monoclinic NiMnCl4 (P2/m, No. 10) by r²SCAN+U+rVV10 => total magnetic moment per formula unit 0.00 μB